| compound | symmetry | system | method | result | experiment |
|---|---|---|---|---|---|
| Nb2TaCN2 | P3m1, trigonal | - | PBEsol | mass per unit volume 10.39 g/cm³; average nearest-neighbor distance 2.213 angstrom; unit-cell edge length a 2.963 angstrom; unit-cell parameter c 8.552 angstrom; mean distance between the tantalum site and the 6 closest atoms 2.231 angstrom | - |
| YIrGa4 | Pmma, orthorhombic | - | r2SCAN | mean atomic volume 17.9 Å³/atom | - |
| rock-salt caesium chloride | Fm-3m, cubic | - | PBEsol | mass per unit volume 3.404 g/cm³; average nearest-neighbor distance 3.450 angstrom; unit-cell edge length a 6.900 angstrom; closest interatomic contact involving cesium 3.450 angstrom | density = 3.23 g/cm³ (halite type, high-temperature phase), a = 6.94 Å (β, NaCl type) |
| Ba2NI | P-3m1, trigonal | - | r2SCAN+rVV10 | E_f -1.31 eV/atom | - |
| AcTeF | P4/nmm, tetragonal | - | HSE06 | calculated E_g (direct) 1.85 eV | - |
| RuIrGeTi | P4mm | - | PBEsol | mean atomic volume 14.2 Å³/atom | - |
| YScInN3 | P3m1, trigonal | - | PBEsol | E_f -1.25 eV/atom | - |
| BaLa2MnSe5 | I4/mcm, tetragonal | - | r2SCAN+rVV10 | mean atomic volume 27.4 Å³/atom | - |
| RbLu2F7 | Cmmm | - | PBE | E_f -3.82 eV/atom | - |
| VSiO3 | R-3, rhombohedral | - | r2SCAN | mass per unit volume 4.66 g/cm³; E_coh 6.21 eV/atom | - |
| SrFeO2F | P4/mmm, tetragonal | - | r2SCAN+U | mean atomic volume 12.4 Å³/atom | - |
| LiThTeF3 | P-6m2, hexagonal | start: r²SCAN | G₀W₀@r2SCAN | min. E_g^dir (G0W0, r2SCAN start) 1.43 eV; direct QP gap minus fundamental QP gap (G_0W_0 from r2SCAN) 0.39 eV | - |